Q: What does r2SCAN with HSE06 band edges give for Li_i in trigonal CsNO2 (P3121, no. 152)?
A: The 0–0 transition energy for hole capture starting from charge state 0 is 2.85 eV, the structural relaxation energy after a defect of charge 0 captures a hole is 0.84 eV, the mean energy of the phonons coupled to hole capture by a centre of charge 0 is 116 meV, the classical barrier height E_b for nonradiative h⁺ capture at q = 0 is 1.21 eV and the E_em (radiative h⁺ capture, initial charge 0) is 2.01 eV.

Q: What does r2SCAN+rVV10 with HSE06 band edges give for Sn_S in 2H-SnS2 (P-3m1, no. 164) (remark: further charges may be stable)?
A: The 0–0 transition energy for hole capture starting from charge state +2 is 1.19 eV and the mean energy of the phonons coupled to hole capture by a centre of charge +2 is 24 meV.

Q: What does r2SCAN+rVV10 with HSE06 band edges give for Zn_Y in cubic Y2ZnSe4 (Fd-3m, no. 227)?
A: The zero-phonon line for electron capture in charge state 0 is 0.63 eV, the relaxation energy E_rel (electron capture, initial charge 0) is 0.48 eV, the average phonon energy ⟨ħω⟩ for electron trapping at a defect of charge 0 is 18 meV, the lower bound on the Huang–Rhys factor S for electron capture in charge state 0 is 26.3 and the classical barrier for nonradiative electron capture in the 0 charge state is 0.01 eV.

Q: What does r2SCAN with HSE06 band edges give for Co on Zr's site in ZrO2 (P42/nmc) (remark: further charges may be stable)?
A: The zero-phonon line for electron capture in charge state -1 is 3.21 eV, the relaxation energy E_rel (electron capture, initial charge -1) is 0.99 eV, the average phonon energy ⟨ħω⟩ for electron trapping at a defect of charge -1 is 59 meV, the lower bound on the Huang–Rhys factor S for electron capture in charge state -1 is 16.8, the classical barrier for nonradiative electron capture in the -1 charge state is 1.24 eV and the luminescence band maximum for radiative capture of an electron by the defect with charge -1 is 2.22 eV.

Task: estimate the r2SCAN with HSE06 band edges result for S_P in monoclinic Sr3P14 (P21/c, no. 14) (4e Wyckoff site, (x, y, z) = (0.43, 0.55, 0.82)) (remark: further charges may be stable).
Answer: 0–0 transition energy for hole capture starting from charge state 0 1.51 eV, structural relaxation energy after a defect of charge 0 captures a hole 0.70 eV, mean energy of the phonons coupled to hole capture by a centre of charge 0 16 meV, S (Huang–Rhys, lower bound) for h⁺ capture at q = 0 43.6, classical barrier height E_b for nonradiative h⁺ capture at q = 0 0.24 eV and E_em (radiative h⁺ capture, initial charge 0) 0.81 eV

Task: estimate the HSE06 result for Cl_S in 2H-MoS2.
Answer: 0–0 transition energy for hole capture starting from charge state 0 0.87 eV, structural relaxation energy after a defect of charge 0 captures a hole 0.29 eV, mean energy of the phonons coupled to hole capture by a centre of charge 0 28 meV, S (Huang–Rhys, lower bound) for h⁺ capture at q = 0 10.2, classical barrier height E_b for nonradiative h⁺ capture at q = 0 0.29 eV and E_em (radiative h⁺ capture, initial charge 0) 0.58 eV

Q: What does r2SCAN with HSE06 band edges give for O_As in tetragonal Be2SnSiAs4 (I-4, no. 82)?
A: The zero-phonon line for electron capture in charge state 0 is 0.69 eV, the relaxation energy E_rel (electron capture, initial charge 0) is 0.42 eV, the average phonon energy ⟨ħω⟩ for electron trapping at a defect of charge 0 is 30 meV and the classical barrier for nonradiative electron capture in the 0 charge state is 0.04 eV.

Q: What does r2SCAN+rVV10 with HSE06 band edges give for V_Cl in cubic Rb2PtCl6 (Fm-3m, no. 225)?
A: The zero-phonon line for electron capture in charge state +1 is 2.06 eV, the relaxation energy E_rel (electron capture, initial charge +1) is 0.65 eV, the average phonon energy ⟨ħω⟩ for electron trapping at a defect of charge +1 is 35 meV, the lower bound on the Huang–Rhys factor S for electron capture in charge state +1 is 18.7, the classical barrier for nonradiative electron capture in the +1 charge state is 0.78 eV and the luminescence band maximum for radiative capture of an electron by the defect with charge +1 is 1.42 eV.

Task: estimate the r2SCAN with HSE06 band edges result for Nb_Hf in rutile HfO2.
Answer: 0–0 transition energy for hole capture starting from charge state 0 3.51 eV, structural relaxation energy after a defect of charge 0 captures a hole 1.00 eV, mean energy of the phonons coupled to hole capture by a centre of charge 0 76 meV and S (Huang–Rhys, lower bound) for h⁺ capture at q = 0 13.2

Task: estimate the r2SCAN with HSE06 band edges result for Al_Ti in orthorhombic CsNaTiO3 (Cmcm, no. 63).
Answer: zero-phonon line for electron capture in charge state 0 3.51 eV, relaxation energy E_rel (electron capture, initial charge 0) 0.78 eV, average phonon energy ⟨ħω⟩ for electron trapping at a defect of charge 0 58 meV, lower bound on the Huang–Rhys factor S for electron capture in charge state 0 13.5, classical barrier for nonradiative electron capture in the 0 charge state 2.36 eV and luminescence band maximum for radiative capture of an electron by the defect with charge 0 2.72 eV

Task: estimate the r2SCAN with HSE06 band edges result for interstitial Ta in CsBa2Ta3O10 (P4/mmm) (remark: further charges may be stable).
Answer: 0–0 transition energy for hole capture starting from charge state +4 2.95 eV, structural relaxation energy after a defect of charge +4 captures a hole 0.95 eV, mean energy of the phonons coupled to hole capture by a centre of charge +4 67 meV, S (Huang–Rhys, lower bound) for h⁺ capture at q = +4 14.2, classical barrier height E_b for nonradiative h⁺ capture at q = +4 1.05 eV and E_em (radiative h⁺ capture, initial charge +4) 2.00 eV

Task: estimate the r2SCAN+rVV10 with HSE06 band edges result for V_P in tetragonal ordered InAs0.5P0.5 (I-42d, no. 122) (remark: further charges may be stable).
Answer: 0–0 transition energy for hole capture starting from charge state -1 0.63 eV, structural relaxation energy after a defect of charge -1 captures a hole 0.20 eV, mean energy of the phonons coupled to hole capture by a centre of charge -1 15 meV, S (Huang–Rhys, lower bound) for h⁺ capture at q = -1 13.6, classical barrier height E_b for nonradiative h⁺ capture at q = -1 0.23 eV and E_em (radiative h⁺ capture, initial charge -1) 0.43 eV

Q: What does r2SCAN with HSE06 band edges give for F_O in monoclinic CuInW2O8 (C2/c, no. 15) (at (0.13, 0.32, 0.1), Wyckoff 8f)?
A: The 0–0 transition energy for hole capture starting from charge state 0 is 1.21 eV, the structural relaxation energy after a defect of charge 0 captures a hole is 0.39 eV, the mean energy of the phonons coupled to hole capture by a centre of charge 0 is 65 meV, the S (Huang–Rhys, lower bound) for h⁺ capture at q = 0 is 5.9, the classical barrier height E_b for nonradiative h⁺ capture at q = 0 is 0.45 eV and the E_em (radiative h⁺ capture, initial charge 0) is 0.83 eV.

Task: estimate the HSE06 result for Cr_Zr in orthorhombic perovskite SrZrO3 (Pnma, no. 62).
Answer: zero-phonon line for electron capture in charge state 0 3.56 eV, relaxation energy E_rel (electron capture, initial charge 0) 1.13 eV, average phonon energy ⟨ħω⟩ for electron trapping at a defect of charge 0 80 meV, lower bound on the Huang–Rhys factor S for electron capture in charge state 0 14.2, classical barrier for nonradiative electron capture in the 0 charge state 1.29 eV and luminescence band maximum for radiative capture of an electron by the defect with charge 0 2.42 eV

Q: What does r2SCAN with HSE06 band edges give for Ga on La's site in SrLaGaO4 (I4mm)?
A: The zero-phonon line for electron capture in charge state +1 is 3.91 eV, the relaxation energy E_rel (electron capture, initial charge +1) is 1.09 eV, the average phonon energy ⟨ħω⟩ for electron trapping at a defect of charge +1 is 42 meV, the lower bound on the Huang–Rhys factor S for electron capture in charge state +1 is 25.9, the classical barrier for nonradiative electron capture in the +1 charge state is 1.84 eV and the luminescence band maximum for radiative capture of an electron by the defect with charge +1 is 2.83 eV.

Q: What does r2SCAN+rVV10 with HSE06 band edges give for Al_Ti in monoclinic Ba2TiS4 (P21/m, no. 11)?
A: The zero-phonon line for electron capture in charge state 0 is 2.15 eV, the relaxation energy E_rel (electron capture, initial charge 0) is 0.73 eV, the average phonon energy ⟨ħω⟩ for electron trapping at a defect of charge 0 is 32 meV, the lower bound on the Huang–Rhys factor S for electron capture in charge state 0 is 23.0, the classical barrier for nonradiative electron capture in the 0 charge state is 0.69 eV and the luminescence band maximum for radiative capture of an electron by the defect with charge 0 is 1.42 eV.

Q: What does r2SCAN+rVV10 with HSE06 band edges give for Te_Ga in monoclinic Ga2TeS2 (Cc, no. 9) (4a (0, 0.07, 0))?
A: The zero-phonon line for electron capture in charge state 0 is 1.25 eV, the relaxation energy E_rel (electron capture, initial charge 0) is 0.42 eV, the average phonon energy ⟨ħω⟩ for electron trapping at a defect of charge 0 is 22 meV, the lower bound on the Huang–Rhys factor S for electron capture in charge state 0 is 18.9, the classical barrier for nonradiative electron capture in the 0 charge state is 0.40 eV and the luminescence band maximum for radiative capture of an electron by the defect with charge 0 is 0.82 eV.

Task: estimate the r2SCAN+rVV10 with HSE06 band edges result for Se_Zn in rhombohedral ordered Cd0.5Zn0.5Se (R3m, no. 160).
Answer: zero-phonon line for electron capture in charge state +1 1.38 eV, relaxation energy E_rel (electron capture, initial charge +1) 0.45 eV, average phonon energy ⟨ħω⟩ for electron trapping at a defect of charge +1 19 meV, lower bound on the Huang–Rhys factor S for electron capture in charge state +1 23.3, classical barrier for nonradiative electron capture in the +1 charge state 0.48 eV and luminescence band maximum for radiative capture of an electron by the defect with charge +1 0.93 eV

Q: What does r2SCAN with HSE06 band edges give for S_N in rhombohedral CdCN2 (R-3m, no. 166)?
A: The 0–0 transition energy for hole capture starting from charge state -1 is 1.99 eV, the structural relaxation energy after a defect of charge -1 captures a hole is 1.40 eV, the mean energy of the phonons coupled to hole capture by a centre of charge -1 is 25 meV, the S (Huang–Rhys, lower bound) for h⁺ capture at q = -1 is 56.5 and the classical barrier height E_b for nonradiative h⁺ capture at q = -1 is 0.06 eV.

Q: What does r2SCAN with HSE06 band edges give for Se_P in monoclinic Cu2P7 (C2/m, no. 12) (crystallographic position 8j, x/a = 0.12, y/b = 0.34, z/c = 0.17)?
A: The zero-phonon line for electron capture in charge state +1 is 0.81 eV, the relaxation energy E_rel (electron capture, initial charge +1) is 0.58 eV, the average phonon energy ⟨ħω⟩ for electron trapping at a defect of charge +1 is 21 meV, the lower bound on the Huang–Rhys factor S for electron capture in charge state +1 is 27.0 and the classical barrier for nonradiative electron capture in the +1 charge state is 0.02 eV.

Task: estimate the r2SCAN+rVV10 with HSE06 band edges result for S_i in cubic Ag3NbS4 (P-43m, no. 215) (remark: further charges may be stable).
Answer: 0–0 transition energy for hole capture starting from charge state -1 2.11 eV, structural relaxation energy after a defect of charge -1 captures a hole 0.12 eV, mean energy of the phonons coupled to hole capture by a centre of charge -1 35 meV, classical barrier height E_b for nonradiative h⁺ capture at q = -1 8.13 eV, E_em (radiative h⁺ capture, initial charge -1) 1.99 eV and emission linewidth at 300 K for hole capture by the -1 charge state 0.20 eV

Q: What does r2SCAN with HSE06 band edges give for Cl_O in monoclinic Ba2Si3O8 (P21/c, no. 14) (4e Wyckoff site, (x, y, z) = (0.23, 0.23, 0.48))?
A: The 0–0 transition energy for hole capture starting from charge state -1 is 4.35 eV, the structural relaxation energy after a defect of charge -1 captures a hole is 2.24 eV, the E_em (radiative h⁺ capture, initial charge -1) is 2.11 eV and the emission linewidth at 300 K for hole capture by the -1 charge state is 0.92 eV.

Task: estimate the r2SCAN with HSE06 band edges result for C_O in monoclinic Nb2P4O15 (P21, no. 4) (2a (0.48, 0.77, 0.72)) (remark: further charges may be stable).
Answer: zero-phonon line for electron capture in charge state +2 2.99 eV, relaxation energy E_rel (electron capture, initial charge +2) 1.18 eV, average phonon energy ⟨ħω⟩ for electron trapping at a defect of charge +2 90 meV, lower bound on the Huang–Rhys factor S for electron capture in charge state +2 13.1 and luminescence band maximum for radiative capture of an electron by the defect with charge +2 1.81 eV

Q: What does r2SCAN+rVV10 with HSE06 band edges give for V_Zn in rhombohedral Zn3In2Se6 (R3, no. 146)?
A: The zero-phonon line for electron capture in charge state 0 is 1.06 eV, the relaxation energy E_rel (electron capture, initial charge 0) is 0.95 eV, the average phonon energy ⟨ħω⟩ for electron trapping at a defect of charge 0 is 18 meV, the lower bound on the Huang–Rhys factor S for electron capture in charge state 0 is 53.5 and the classical barrier for nonradiative electron capture in the 0 charge state is 0.00 eV.